Simulation summary

With Boltzmann equation in r2SCAN, we obtain for Ba1 Ni1 O3 in P6$_{3}$cm (temperature: 300) a mean lattice thermal conductivity at 300 K by the Boltzmann equation in r2SCAN of 14.30 W/(m K), a lattice thermal conductivity in r2SCAN at 300 K in the worst direction of 2.77 W/(m K), a ratio of the lattice thermal conductivity in r2SCAN at 300 K in the best direction to that in the worst of 13.5, a mean width of the phonons, as a share of their frequency, in r2SCAN at 300 K of 1.5 % and a share of the lattice thermal conductivity that is tunnelling between modes at 300 K by the Boltzmann equation in r2SCAN of 6.02 %. With Boltzmann equation in r2SCAN+rVV10, we obtain for Ba2 Hg1 Se3 in Pnma (temperature: 300) a mean lattice thermal conductivity at 300 K by the Boltzmann equation in r2SCAN of 0.96 W/(m K), a lattice thermal conductivity in its worst direction at 300 K by the Boltzmann equation in r2SCAN of 0.76 W/(m K), a ratio of the best direction's lattice thermal conductivity to the worst's at 300 K by the Boltzmann equation in r2SCAN of 1.60, a mean width of the phonons, as a share of their frequency, in r2SCAN with dispersion forces at 300 K of 2.8 % and a share of the lattice thermal conductivity that is tunnelling between modes in r2SCAN with dispersion forces at 300 K of 14 %. With Boltzmann equation in r2SCAN, we obtain for Al2 Mg1 N4 Si1 in Pmn2$_{1}$ (temperature: 300) a mean lattice thermal conductivity at 300 K by the Boltzmann equation in r2SCAN of 101.88 W/(m K), a lattice thermal conductivity in r2SCAN at 300 K in the worst direction of 98.4 W/(m K), a ratio of the best direction's lattice thermal conductivity to the worst's at 300 K by the Boltzmann equation in r2SCAN of 1.08, a mean width of the phonons, as a share of their frequency, at 300 K by the Boltzmann equation in r2SCAN of 0.30 % and a share of the lattice thermal conductivity that is tunnelling between modes at 300 K by the Boltzmann equation in r2SCAN of 0.00 %. With Boltzmann equation in r2SCAN, we obtain for Nb2 O8 Zn1 Zr1 in C2/c (temperature: 300) a mean lattice thermal conductivity at 300 K by the Boltzmann equation in r2SCAN of 2.50 W/(m K), a lattice thermal conductivity in r2SCAN at 300 K in the worst direction of 1.63 W/(m K), a ratio of the best direction's lattice thermal conductivity to the worst's at 300 K by the Boltzmann equation in r2SCAN of 1.99, a mean width of the phonons, as a share of their frequency, at 300 K by the Boltzmann equation in r2SCAN of 3.19 % and a share of the lattice thermal conductivity that is tunnelling between modes at 300 K by the Boltzmann equation in r2SCAN of 28.73 %.